CsZnAs (space group P63/mmc) was studied in PET-OMAD-S (machine-learned potential), where its wavenumber of the lowest-lying optical phonon at the Brillouin zone centre (negative if imaginary) equals 44.36 1/cm, its mean phonon thermal conductivity κph at a temperature of 300 K equals 1.901 W/(m K), its κ_lat ⊥ c at 300 K equals 2.445 W/(m K), its c-axis phonon thermal conductivity κph at T = 300 K equals 0.814 W/(m K) and its lattice thermal conductivity (κxx + κyy + κzz)/3 at 300 K with one isotope per element equals 1.925 W/(m K).
Within DD-RSH-CAM, the S_I defect in Rb3OI (space group No. 194) (1 in every 6 substituted) (remark: doubtful: the result may have an error that comes from the set-up or the analysis) is found to have a computed width of the largest electronic gap close to EF of 2.545 eV.
Within r²SCAN, La2OSe2 (space group P21/c) (at 300 K) is found to have a third-order anharmonic force in classically sampled thermal configurations as a percent of the harmonic force of 16, a percentage of the inverse lifetime of heat-carrying phonons due to four-phonon collisions of 5 and a percentage of lattice thermal conductivity from wave-like tunnelling of 10.
Within HSE06 + spin-orbit coupling, negative charge carriers (e⁻) in cubic pyrochlore Sc2Ge2O7 is found to have a Seebeck coefficient at 300 K and a carrier concentration of 1e+18 cm⁻³ of -710 μV K⁻¹, a Seebeck coefficient at 300 K and a carrier concentration of 1e+19 cm⁻³ of -512 μV K⁻¹, a Seebeck coefficient at 300 K and a carrier concentration of 1e+20 cm⁻³ of -315 μV K⁻¹ and a Seebeck coefficient at 300 K and a carrier concentration of 1e+21 cm⁻³ of -135 μV K⁻¹.
Within r2SCAN + spin-orbit coupling, GaTe (space group No. 12) is found to have a valence-band spin splitting of 0.00 meV, a coefficient α of the SOC-induced valence-band spin splitting of 0.00 eV Å, a CB spin splitting of 0.00 meV and a spin-splitting coefficient α for conduction electrons of 0.00 eV Å.
SrCaMnF6 (space group No. 149) was studied in r2SCAN+U, where its K0 equals 65 GPa.
Within GGA-PBEsol, ZrTiO4 (space group No. 113) (uniaxially strained by -1% along [001]) is found to have an ε∞ (isotropic average) of 6.343, a polarization-averaged long-wavelength refractive index of 2.518 and a birefringence (ne − no) of 0.151. As measured, ZrTiO4 (Pbcn) has a refractive index of 2.2 (film, at 500 nm).
MoTc6Ge (space group No. 187) was studied in r²SCAN, where its K0 equals 290 GPa.